DFT results

Formula & Symmetry & Theory & E$_g$(ZrBeSi-type) − E$_g$(original phase) at the DFT level [eV] & Relative volume change on going to the ZrBeSi-type phase [%] \\
\hline
half-Heusler NbCoSb & F-43m & the relaxation of a second structure type (r2SCAN) & 0.00 & -6.4 \\